{"formula": "AlK₃P₂", "sg": "P1̄", "case": "phosphorus-on-aluminum antisite, Wyckoff 2i, x = 0.34, y = 0.61, z = 0.99, growth conditions giving the defect its lowest formation energy", "xc": "r2SCAN+rVV10 with HSE06 band edges", "formation energy in the +2 charge state with the Fermi level at the valence band maximum [eV]": -0.18}
{"formula": "NO₃PSr₂", "sg": "Pnma", "case": "lanthanum replacing strontium, 4c site at fractional coordinates (0.01, 0.25, 0.2), growth optimized for forming this defect", "xc": "r2SCAN with HSE06 band edges", "remark": "further charges may be stable", "formation energy in the +1 charge state with the Fermi level at the valence band maximum [eV]": -2.46}
{"formula": "As₃LaZn₃", "sg": "Pnma", "case": "zirconium replacing lanthanum, in the growth regime where the defect forms most readily", "xc": "r2SCAN with HSE06 band edges", "remark": "further charges may be stable", "formation energy in the +1 charge state with the Fermi level at the valence band maximum [eV]": 1.40, "formation energy in the 0 charge state with the Fermi level at the valence band maximum [eV]": 1.81}
{"formula": "Cs₂F₆Zr", "sg": "P3̄m1", "case": "fluorine self-interstitial, in the growth regime where the defect forms most readily", "xc": "r2SCAN with HSE06 band edges", "formation energy in the +1 charge state with the Fermi level at the valence band maximum [eV]": 0.28, "formation energy in the 0 charge state with the Fermi level at the valence band maximum [eV]": 0.29, "formation energy in the -1 charge state with the Fermi level at the valence band maximum [eV]": 4.49}
{"formula": "Cu₂MgS₄Si", "sg": "I4̄2m", "case": "vacancy on the copper sublattice, in the growth regime where the defect forms most readily", "xc": "r2SCAN with HSE06 band edges", "formation energy in the 0 charge state with the Fermi level at the valence band maximum [eV]": 1.38, "formation energy in the -1 charge state with the Fermi level at the valence band maximum [eV]": 1.60}
{"formula": "NdOCl", "sg": "P4/nmm", "case": "F on O's site, in the growth that favours it most", "xc": "r2SCAN with HSE06 band edges", "formation energy in the +1 charge state with the Fermi level at the valence band maximum [eV]": -4.79, "formation energy in the 0 charge state with the Fermi level at the valence band maximum [eV]": 0.82, "formation energy in the -1 charge state with the Fermi level at the valence band maximum [eV]": 6.82, "formation energy in the -2 charge state with the Fermi level at the valence band maximum [eV]": 13.20, "formation energy in the -3 charge state with the Fermi level at the valence band maximum [eV]": 19.78}
{"formula": "chalcopyrite AgAlSe₂", "case": "fluorine replacing selenium, in the growth regime where the defect forms most readily", "xc": "r2SCAN with HSE06 band edges", "formation energy in the +1 charge state with the Fermi level at the valence band maximum [eV]": 0.53, "formation energy in the 0 charge state with the Fermi level at the valence band maximum [eV]": 2.70, "formation energy in the -1 charge state with the Fermi level at the valence band maximum [eV]": 3.87}
{"formula": "ordered ZnSe₀.₅S₀.₅", "sg": "P4̄m2", "case": "fluorine replacing sulfur, in the growth regime where the defect forms most readily", "xc": "r2SCAN with HSE06 band edges", "formation energy in the +1 charge state with the Fermi level at the valence band maximum [eV]": -0.35, "formation energy in the 0 charge state with the Fermi level at the valence band maximum [eV]": 2.15, "formation energy in the -1 charge state with the Fermi level at the valence band maximum [eV]": 3.83}
{"formula": "B₆O₁₃Zn₄", "sg": "I4̄3m", "case": "beryllium replacing boron, in the growth regime where the defect forms most readily", "xc": "r2SCAN with HSE06 band edges", "remark": "further charges may be stable", "formation energy in the 0 charge state with the Fermi level at the valence band maximum [eV]": 1.82, "formation energy in the -1 charge state with the Fermi level at the valence band maximum [eV]": 3.56}
{"formula": "GeO₆S₂", "sg": "P2₁/c", "case": "nitrogen replacing oxygen, Wyck. 4e, frac. coords 0.28 0.17 0.97, defect's lowest-energy growth limit", "xc": "r2SCAN with HSE06 band edges", "formation energy in the +1 charge state with the Fermi level at the valence band maximum [eV]": 1.91, "formation energy in the 0 charge state with the Fermi level at the valence band maximum [eV]": 2.98, "formation energy in the -1 charge state with the Fermi level at the valence band maximum [eV]": 5.99}
{"formula": "Sr(OH)2", "sg": "Pnma", "case": "Cl on O's site, site 4c at 0.37 0.25 0.87, in the growth that favours it most", "xc": "r2SCAN with HSE06 band edges", "formation energy in the +1 charge state with the Fermi level at the valence band maximum [eV]": -1.74, "formation energy in the -1 charge state with the Fermi level at the valence band maximum [eV]": 6.69}
{"formula": "MgSc₂Se₄ spinel", "case": "magnesium self-interstitial, in the growth regime where the defect forms most readily", "xc": "r2SCAN with HSE06 band edges", "remark": "further charges may be stable", "formation energy in the +2 charge state with the Fermi level at the valence band maximum [eV]": -2.02, "formation energy in the +1 charge state with the Fermi level at the valence band maximum [eV]": -0.12, "formation energy in the 0 charge state with the Fermi level at the valence band maximum [eV]": 1.88}
{"formula": "inverse spinel O₄SnZn₂", "sg": "Imma", "case": "lithium replacing zinc, 4c site at fractional coordinates (0.25, 0.25, 0.25), growth optimized for forming this defect", "xc": "r2SCAN with HSE06 band edges", "remark": "further charges may be stable", "formation energy in the +1 charge state with the Fermi level at the valence band maximum [eV]": 2.50, "formation energy in the 0 charge state with the Fermi level at the valence band maximum [eV]": 1.55, "formation energy in the -1 charge state with the Fermi level at the valence band maximum [eV]": 2.31}
{"formula": "GeInTe₃", "sg": "P3̄1m", "case": "fluorine replacing tellurium, in the growth regime where the defect forms most readily", "xc": "r2SCAN+rVV10 with HSE06 band edges", "formation energy in the +1 charge state with the Fermi level at the valence band maximum [eV]": 0.40, "formation energy in the -1 charge state with the Fermi level at the valence band maximum [eV]": 1.65}
{"formula": "P₂S₈Zn₃", "sg": "P4̄n2", "case": "zinc-on-sulfur antisite, Wyckoff 8i, x = 0.02, y = 0.75, z = 0.86, growth conditions giving the defect its lowest formation energy", "xc": "r2SCAN with HSE06 band edges", "formation energy in the +4 charge state with the Fermi level at the valence band maximum [eV]": 0.49, "formation energy in the +3 charge state with the Fermi level at the valence band maximum [eV]": 0.03, "formation energy in the +2 charge state with the Fermi level at the valence band maximum [eV]": 0.01, "formation energy in the +1 charge state with the Fermi level at the valence band maximum [eV]": 2.26, "formation energy in the 0 charge state with the Fermi level at the valence band maximum [eV]": 4.41, "formation energy in the -1 charge state with the Fermi level at the valence band maximum [eV]": 7.04}
{"formula": "LaAs2", "sg": "Cc", "case": "interstitial H, in the growth that favours it most", "xc": "r2SCAN with HSE06 band edges", "formation energy in the +1 charge state with the Fermi level at the valence band maximum [eV]": 0.69, "formation energy in the -1 charge state with the Fermi level at the valence band maximum [eV]": 2.41}
{"formula": "LuNaS₂", "sg": "R3̄m", "case": "vacancy on the sulfur sublattice, in the growth regime where the defect forms most readily", "xc": "r2SCAN with HSE06 band edges", "remark": "further charges may be stable", "formation energy in the +2 charge state with the Fermi level at the valence band maximum [eV]": -3.55, "formation energy in the +1 charge state with the Fermi level at the valence band maximum [eV]": -1.74, "formation energy in the 0 charge state with the Fermi level at the valence band maximum [eV]": 0.87}
{"formula": "CaZnOS", "sg": "P63mc", "case": "V on Zn's site, in the growth that favours it most", "xc": "r2SCAN with HSE06 band edges", "remark": "further charges may be stable", "formation energy in the -3 charge state with the Fermi level at the valence band maximum [eV]": 14.88}
{"formula": "In₂O₅Ra₂", "sg": "Ima2", "case": "vacancy on the indium sublattice, 4b site (0.25, 0.56, 0.02), under growth conditions most favorable to the defect", "xc": "r2SCAN with HSE06 band edges", "remark": "further charges may be stable", "formation energy in the -3 charge state with the Fermi level at the valence band maximum [eV]": 6.99}
{"formula": "Ba3Sn2P4", "sg": "P21/c", "case": "interstitial H, in the growth that favours it most", "xc": "r2SCAN+rVV10 with HSE06 band edges", "formation energy in the +1 charge state with the Fermi level at the valence band maximum [eV]": 0.02, "formation energy in the -1 charge state with the Fermi level at the valence band maximum [eV]": 2.23}
{"formula": "B₆O₁₈RhSr₆Y", "sg": "R3̄", "case": "nitrogen replacing oxygen, Wyckoff site 18f, x = 0.04, y = 0.16, z = 0.39, optimal growth conditions for forming this defect", "xc": "r2SCAN with HSE06 band edges", "formation energy in the +1 charge state with the Fermi level at the valence band maximum [eV]": 2.44, "formation energy in the 0 charge state with the Fermi level at the valence band maximum [eV]": 3.30, "formation energy in the -1 charge state with the Fermi level at the valence band maximum [eV]": 5.76}
{"formula": "AuKS₅", "sg": "Ibam", "case": "chlorine replacing sulfur, 8j site at (0.07, 0.16, 0), most favorable growth conditions for the defect", "xc": "r2SCAN with HSE06 band edges", "formation energy in the +1 charge state with the Fermi level at the valence band maximum [eV]": 1.25, "formation energy in the 0 charge state with the Fermi level at the valence band maximum [eV]": 2.15, "formation energy in the -1 charge state with the Fermi level at the valence band maximum [eV]": 3.84}
{"formula": "Ba₂HfO₄", "sg": "I4/mmm", "case": "hafnium self-interstitial, in the growth regime where the defect forms most readily", "xc": "r2SCAN with HSE06 band edges", "remark": "further charges may be stable", "formation energy in the +4 charge state with the Fermi level at the valence band maximum [eV]": -8.65, "formation energy in the +1 charge state with the Fermi level at the valence band maximum [eV]": 3.92}
{"formula": "ScSiTe₃", "sg": "P3̄1m", "case": "vacancy on the scandium sublattice, in the growth regime where the defect forms most readily", "xc": "r2SCAN+rVV10 with HSE06 band edges", "remark": "further charges may be stable", "formation energy in the +2 charge state with the Fermi level at the valence band maximum [eV]": 1.65, "formation energy in the +1 charge state with the Fermi level at the valence band maximum [eV]": 1.43, "formation energy in the 0 charge state with the Fermi level at the valence band maximum [eV]": 1.90, "formation energy in the -1 charge state with the Fermi level at the valence band maximum [eV]": 2.49, "formation energy in the -2 charge state with the Fermi level at the valence band maximum [eV]": 3.35, "formation energy in the -3 charge state with the Fermi level at the valence band maximum [eV]": 4.56}
{"formula": "ErCuS2", "sg": "Pnma", "case": "S vacancy, site 4c at 0.3 0.25 0.26, in the growth that favours it most", "xc": "r2SCAN with HSE06 band edges", "remark": "further charges may be stable", "formation energy in the +2 charge state with the Fermi level at the valence band maximum [eV]": 0.77, "formation energy in the +1 charge state with the Fermi level at the valence band maximum [eV]": 2.18, "formation energy in the 0 charge state with the Fermi level at the valence band maximum [eV]": 3.30, "formation energy in the -1 charge state with the Fermi level at the valence band maximum [eV]": 6.08, "formation energy in the -2 charge state with the Fermi level at the valence band maximum [eV]": 9.09}
{"formula": "ordered Cd₀.₂₅Zn₀.₇₅Te", "sg": "P4̄3m", "case": "zinc-on-cadmium antisite, in the growth regime where the defect forms most readily", "xc": "r2SCAN+rVV10 with HSE06 band edges", "formation energy in the 0 charge state with the Fermi level at the valence band maximum [eV]": -0.08}
{"formula": "AsBe₂Ge₂P₃", "sg": "C2", "case": "vacancy on the germanium sublattice, in the growth regime where the defect forms most readily", "xc": "r2SCAN with HSE06 band edges", "remark": "further charges may be stable", "formation energy in the +2 charge state with the Fermi level at the valence band maximum [eV]": 2.27, "formation energy in the +1 charge state with the Fermi level at the valence band maximum [eV]": 1.66, "formation energy in the 0 charge state with the Fermi level at the valence band maximum [eV]": 1.90, "formation energy in the -2 charge state with the Fermi level at the valence band maximum [eV]": 5.52, "formation energy in the -3 charge state with the Fermi level at the valence band maximum [eV]": 7.19}
{"formula": "Mo₂NdO₈Rb", "sg": "Pbcn", "case": "vacancy on the rubidium sublattice, in the growth regime where the defect forms most readily", "xc": "r2SCAN with HSE06 band edges", "remark": "further charges may be stable", "formation energy in the +1 charge state with the Fermi level at the valence band maximum [eV]": 2.89, "formation energy in the 0 charge state with the Fermi level at the valence band maximum [eV]": 2.09, "formation energy in the -1 charge state with the Fermi level at the valence band maximum [eV]": 3.37}
{"formula": "AlGaSe₅Sr₂", "sg": "Cmc2₁", "case": "vacancy on the gallium sublattice, in the growth regime where the defect forms most readily", "xc": "r2SCAN+rVV10 with HSE06 band edges", "remark": "further charges may be stable", "formation energy in the +3 charge state with the Fermi level at the valence band maximum [eV]": 0.07, "formation energy in the +1 charge state with the Fermi level at the valence band maximum [eV]": 1.00, "formation energy in the 0 charge state with the Fermi level at the valence band maximum [eV]": 2.03, "formation energy in the -1 charge state with the Fermi level at the valence band maximum [eV]": 2.31, "formation energy in the -2 charge state with the Fermi level at the valence band maximum [eV]": 3.61, "formation energy in the -3 charge state with the Fermi level at the valence band maximum [eV]": 5.21}
{"formula": "CaO₇P₂Pd", "sg": "Imma", "case": "nitrogen replacing oxygen, Wyck. 4e, frac. coords 0 0.25 0.66, defect's lowest-energy growth limit", "xc": "r2SCAN with HSE06 band edges", "remark": "further charges may be stable", "formation energy in the -1 charge state with the Fermi level at the valence band maximum [eV]": 4.54}
{"formula": "Sm2Ti2O5S2", "sg": "I4/mmm", "case": "interstitial H, in the growth that favours it most", "xc": "r2SCAN with HSE06 band edges", "remark": "further charges may be stable", "formation energy in the -1 charge state with the Fermi level at the valence band maximum [eV]": 3.75}
{"formula": "In8As7P", "sg": "F-43m", "case": "As on In's site, site 16e at 0.13 0.13 0.13, in the growth that favours it most", "xc": "r2SCAN+rVV10 with HSE06 band edges", "remark": "further charges may be stable", "formation energy in the +1 charge state with the Fermi level at the valence band maximum [eV]": 0.76, "formation energy in the 0 charge state with the Fermi level at the valence band maximum [eV]": 1.29}